| compound | space group | case | method | result |
|---|---|---|---|---|
| LaCoB3O7 | Cmme | at 600 K | r2SCAN+U | third-order force as a percentage of the second-order force for classical thermal displacements 16; four-phonon share of heat-carrying phonon scattering in per cent 11; 100 × κC/(κP + κC) 18 |
| PtAuAg2 | R-3m | +2.4% uniaxial strain along [0001], other dimensions held | r2SCAN | N(E) within ~0.2 eV of EF 0.336 states/eV per atom; average Fermi velocity 9.992 10⁵ m/s; applied uniaxial stress (σ > 0 for tension) 4.452 GPa |
| AlGe2As | Pmm2, #25 | - | r2SCAN+rVV10 | modulus of elasticity in shear 48 GPa; elastic modulus 119 GPa |
| iridium (001)/zinc fluoride (110) (rutile structure) | - | - | r2SCAN+rVV10 | interfacial distance 1.99 Å |